{"formula": "P63mc CdS(11-20) covered by F-43m ThNiSn(110)", "xc": "r2SCAN+rVV10 with HSE06 band edges", "band offset VBM(ThNiSn) − VBM(CdS) [eV]": 1.81, "band offset CBM(ThNiSn) − CBM(CdS) [eV]": -0.150}